Q: What does DFT (PBEsol) give for ScPd4AlGa2 (P4/mmm)?
A: The ΔEf is -0.81 eV per atom.

Task: estimate the HSE06 hybrid DFT result for LiV3O8 (P21/m).
Answer: ΔEf -2.36 eV per atom

As measured, PbB4O7 (Pmn21) has a formation enthalpy of -2858 kJ/mol (298 K).
Q: What does PET-OMat (a learned potential that was trained on PBE), at its own relaxed structure and not DFT's give for PbB4O7 (Pmn21)?
A: The ΔEf is -2.24 eV per atom.

Q: What does DFT (PBEsol) give for SrMgPH (P-6m2)?
A: The ΔEf is -0.82 eV per atom.

Task: estimate the r²SCAN+rVV10 result for KTl2AcBr6 (P21/c).
Answer: ΔEf -1.68 eV per atom

Q: What does PET-OMat-S (machine-learned potential) give for YAg2Zn (C2/c)?
A: The ΔEf is -0.30 eV per atom.

Task: estimate the r2SCAN meta-GGA result for PbS3 (P21/m).
Answer: ΔEf -0.25 eV per atom

Task: estimate the MS-PBEl result for LaPtAuPb2 (P4/nmm).
Answer: ΔEf -0.56 eV per atom

Q: What does r²SCAN+U give for Na2LiPuBr6 (R3)?
A: The ΔEf is -1.85 eV per atom.

Task: estimate the r2SCAN meta-GGA result for PdSbSe (P213).
Answer: ΔEf -0.44 eV per atom

Task: estimate the r²SCAN+SOC result for Ba2Y2Li3Ag (I4mm).
Answer: ΔEf 0.03 eV per atom

Task: estimate the r²SCAN+rVV10 result for Co3NiSe7S (Cm).
Answer: ΔEf -0.35 eV per atom